First-principles data

crystal  symmetry  functional  result
Ga₂O₉Sn₂Ti₂  Pbam, No. 55  r2SCAN  conventional cell volume (Z = 2) 393.6 Å³; volume per atom 13.12 Å³
Sn₂Ta  I4/mcm, No. 140  PET-OMat-S (machine-learned potential)  volume of the unit cell (Z = 4) 274.3 Å³; volume per atom 22.86 Å³
Se₂Si  P4₁2₁2, No. 92  PBEsol  volume of the conventional unit cell 248.5 Å³; number of atoms in the cell 12
ZnAc2O4  I4/mmm  SevenNet-0 (machine-learned potential)  unit cell volume (14 atoms) 211.9 Å³; volume per atom 15.14 Å³
Cu₃Fe₅S₈  Pmc2₁, No. 26  r2SCAN  volume of the unit cell (32 atoms) 585.0 Å³
Cl₄O₃S₂  P3, No. 143  rev-vdW-DF2  unit cell volume (Z = 1) 228.6 Å³; volume per atom 25.40 Å³
BaMgGaSn2  I-4m2  r2SCAN  conventional cell volume 285.9 Å³; number of formula units Z 2
Li₂Nb₂SSe₃  P3m1, No. 156  r2SCAN  unit-cell volume 140.9 Å³; number of formula units Z 1
C₄CrW₂Zr  R3m, No. 160  PBEsol  unit cell volume (hexagonal axes) 248.2 Å³; number of atoms in the cell 24; volume per atom 10.34 Å³
FeGaPtRu  F-43m, No. 216  r2SCAN  unit-cell volume 220.8 Å³; number of formula units Z 4
CsKLaBiSe4  P2/m  AM05  unit cell volume 267.0 Å³; number of atoms in the cell 8
Ba₃Hf₂O₉Ti  P-3m1, No. 164  r2SCAN+rVV10  conventional cell volume 207.0 Å³; number of atoms in the cell 15; volume per atom 13.80 Å³
GaGeSc₃  Pm-3m, No. 221  PET-OMAD-S (machine-learned potential)  cell volume V 121.7 Å³; number of atoms in the cell 5
MgO₄W  Cmcm, No. 63  optPBE-vdW  unit cell volume (24 atoms) 326.9 Å³
BF₃  R-3c, No. 167  HSE06+D3  cell volume V (hexagonal axes) 349.4 Å³; number of atoms in the cell 24
Ti5NbTa2C6  Amm2  HSEsol  unit cell volume (28 atoms) 319.1 Å³; volume per atom 11.40 Å³
IrLa₂O₄  C2/m, No. 12  r2SCAN  volume of the unit cell 213.8 Å³; number of atoms in the cell 14; volume per atom 15.27 Å³
Ta4CdC2As  Amm2  r2SCAN  unit-cell volume 239.4 Å³; number of atoms in the cell 16
HfN₂Zr  P4/mmm, No. 123  PET-MAD-S 1.6 (machine-learned potential)  unit cell volume 47.56 Å³; number of formula units Z 1; volume per atom 11.89 Å³
DyPmS₄Tl₂  P2/m, No. 10  r2SCAN+rVV10  unit-cell volume (Z = 1) 211.4 Å³
CdInIr₄Si₂Sr₄  I4mm, No. 107  HSE06  cell volume (24 atoms) 589.0 Å³
RuTa₃  Fm-3m, No. 225  r2SCAN  volume of the unit cell (16 atoms) 265.8 Å³
Ge₂NiPd  Pmc2₁, No. 26  PBEsol  volume of the unit cell (Z = 2) 115.8 Å³
PdSSn  P2₁3, No. 198  r2SCAN  conventional cell volume 235.4 Å³; number of formula units Z 4; volume per atom 19.61 Å³
C6H14N4O4S2  P-1  r2SCAN+D3(BJ)  conventional cell volume (Z = 1) 300.6 Å³
CuPd3O6  Cmmm  r2SCAN  volume of the conventional unit cell 218.6 Å³; number of formula units Z 2
Cu₆S₄₂Si₅TiY₁₈  R3, No. 146  HSEsol  unit cell volume (hexagonal axes, 216 atoms) 4199 Å³
Al₂Ba₃Cl₂O₅  I4/mmm, No. 139  r2SCAN  volume of the conventional unit cell 396.5 Å³; number of atoms in the cell 24; volume per atom 16.52 Å³
FH₂Pr  I4/mmm, No. 139  r2SCAN  volume of the unit cell (Z = 2) 86.96 Å³; volume per atom 10.87 Å³
F₈Hg₂InRb  P-1, No. 2  r2SCAN  cell volume 202.7 Å³; number of formula units Z 1
hawleyite (CdS)  -  PBEsol  conventional cell volume 198.4 Å³; number of atoms in the cell 8
Al₂FePd  P4/mmm, No. 123  r2SCAN  volume of the conventional unit cell (4 atoms) 51.96 Å³